Computed values

RbGeCl3 in P21/m, window: 120 400; r2SCAN; position of the strongest Raman peak between 120 and 400 cm⁻¹ 252 cm-1; differential Raman cross-section per unit volume of the most intense peak between 120 and 400 cm⁻¹ 329.3 10⁻⁹ per cm and steradian; total Raman scattering efficiency in the 120–400 cm⁻¹ range (excluding LO modes) 706.7 10⁻⁹ per cm and steradian; fraction of the full spectrum's integrated Raman intensity due to the strongest line from 120 to 400 cm⁻¹ 43 %; maximum zone-center phonon frequency without the nonanalytic correction 324 cm-1